Computed values

Compound	Symmetry	Functional	Remark	Result
Ge5Si7C4	#6	GFN1-xTB (tight binding)	-	cell volume V 269.4 Å³; number of formula units Z 1; volume per atom 16.84 Å³
AlAuTi	#194	r²SCAN	-	cell volume V 97.29 Å³; number of atoms in the cell 6
Ni2Nb	#227	r²SCAN	-	unit cell volume (24 atoms) 307.0 Å³; volume per atom 12.79 Å³
HgSnBi	I4mm	mBEEF	doubtful: it relaxed to a cell whose proportions differ from the given one's by over 8%	unit cell volume (Z = 2) 164.8 Å³
Bi3SbO2S4	#8	WC	-	cell volume 439.5 Å³; number of formula units Z 2; volume per atom 21.97 Å³
FeSi-type ruthenium monosilicide	#198	GGA-PBE	-	volume of the conventional unit cell (8 atoms) 106.1 Å³
TiNa2Br6	#162	r²SCAN	-	volume of the conventional unit cell 257.9 Å³; number of formula units Z 1
TiSn2S3Se3	#156	r2SCAN+D3(BJ)-ATM	-	unit-cell volume (Z = 1) 212.6 Å³; volume per atom 23.62 Å³
NbSr2O4	#139	MACE-MPA-0 (machine-learned potential)	-	volume of the unit cell 210.0 Å³; number of formula units Z 2; volume per atom 15.00 Å³
Sc2LuN3	#71	HSE	-	unit cell volume (12 atoms) 144.5 Å³
rock-salt SnSe	Fm-3m	AM05	-	cell volume 211.0 Å³; number of atoms in the cell 8
TiAlO3	R-3	r2SCAN+D3(BJ)-ATM	-	unit-cell volume (hexagonal axes) 283.8 Å³; number of formula units Z 6